Ba3Al3P5 in R-3c, #167, hole-type charge carriers by r2SCAN + spin-orbit coupling => maximum S²σ/τ at 300 K 6.8 ×10¹⁰ W/(m K² s), maximum S²σ/τ at 600 K 7.8 ×10¹⁰ W/(m K² s), maximum S²σ/τ at 900 K 8.1 ×10¹⁰ W/(m K² s)
Ba3SrTa2O9 in P-3m1, #164, electron transport by HSE06 + spin-orbit coupling => maximum S²σ/τ at 300 K 20 ×10¹⁰ W/(m K² s), maximum S²σ/τ at 600 K 50 ×10¹⁰ W/(m K² s), maximum S²σ/τ at 900 K 72 ×10¹⁰ W/(m K² s)